Simulation summary

formula, space group, method, r2SCAN superconducting critical temperature from the anisotropic Eliashberg equations with any spin–orbit coupling (SOC) correction applied [K]
GaZn2Nb, P4/mmm, anisotropic Eliashberg theory in r2SCAN, 0.0
Sc3PS2, Immm, anisotropic Eliashberg theory in r2SCAN, 0.2